First-principles data

TaW₂B₄ (Immm) by GGA-PBEsol -> elastic Debye temperature 599.8 K
Al₀.₅₅Hf₀.₁₈La₀.₁₆Ti₀.₁₁O₁.₆₄₅ glass by r²SCAN+rVV10 (remark: a learned potential made the glass; this method failed its lab check; its conductivities tend to be low) -> Allen-Feldman thermal conductivity (100 K) 0.396 W/(m K), Allen-Feldman thermal conductivity (150 K) 0.592 W/(m K), Allen-Feldman thermal conductivity (200 K) 0.744 W/(m K), Allen-Feldman thermal conductivity (250 K) 0.857 W/(m K), Allen-Feldman thermal conductivity (400 K) 1.04 W/(m K), Allen-Feldman thermal conductivity (500 K) 1.11 W/(m K)
Na₃PO₄ (I4̄2m) by HSE06 -> density 2.497 g/cm³, mean distance to the nearest neighbour 1.830 Å, lattice constant a 4.912 Å, lattice constant c 9.037 Å, mean distance from the Na site to its 4 nearest neighbours 2.301 Å
Rb₂CaYbBi₂ (P4̄m2) by r²SCAN+rVV10 -> bulk over shear modulus 1.96, longitudinal sound speed 2.43 km/s, transverse sound speed 1.34 km/s, mean sound speed 1.49 km/s, Debye temperature 128 K, minimum lattice thermal conductivity 0.24 W/(m K)
Sc₅Ge₂ (Ibam) by r²SCAN -> largest atomic moment 0.41 μB, magnetisation 0.23 T, size of the spin polarisation at Fermi level 51 %, lead of parallel spins over the best other order 5 meV per magnetic atom
Cd₃ZnSTe₃ (R3m) by GGA-PBEsol -> shear modulus (Hill average) 16.62 GPa, Young's modulus (Hill average) 44.54 GPa, elastic constant C11 72.13 GPa, elastic constant C12 33.78 GPa, elastic constant C13 31.44 GPa
CsBaFe₃F₁₂ (C2/c) by r²SCAN+U -> field gradient Vzz (Cs) 3.28 ×10²¹ V/m², field gradient's asymmetry (Cs) 0.51, quadrupole coupling size (Cs) 0.272 MHz, highest NQR line (Cs) 0.057 MHz, field gradient Vzz (Ba) -9.96 ×10²¹ V/m², field gradient's asymmetry (Ba) 0.15
CrB-type NiB, uniaxial strain ∥ [010]: -4.5%, transverse dimensions constant by HSE06 -> lowest optical phonon at the zone centre (negative if imaginary) 226.9 cm⁻¹
LiMgIrSn (F4̄3m) by r²SCAN+rVV10 -> least plasma energy over polarisations 6.71 eV, ratio of the second-greatest to the greatest of the three principal plasma energies 1, share of sunlight that a flat surface absorbs 34 %, transmittance of daylight through a film 10 nm thick 44 %, plasmonic quality −ε1/ε2 at 633 nm 0.30, reflectance at 633 nm 44 %
Y(CN₂)F (P2₁/m) by r²SCAN -> rms displacement along one axis at 0 K (Y) 0.036 Å, rms displacement along one axis at 0 K (C) 0.055 Å, rms displacement along one axis at 0 K (N) 0.060 Å, rms displacement along one axis at 0 K (F) 0.059 Å
NiCrO(PO4) (C2/c) by r²SCAN+U shifted to the HSE06 gap -> refractive index at long wavelengths 1.87, electronic permittivity 3.48, refractive index at 589 nm 1.90, birefringence at long wavelengths 0.076, birefringence at 589 nm 0.089, Abbe number 36
Ba₆SnNb₄O₁₈ (R3̄m), neodymium atom occupying a barium lattice site, on the 6c site with fractional coordinates (0, 0, 0.09) by r²SCAN with HSE06 band edges (remark: further charges may be stable) -> unpaired electrons outside 4f shells (charge +1) 0.00, unpaired electrons outside 4f shells (charge 0) 1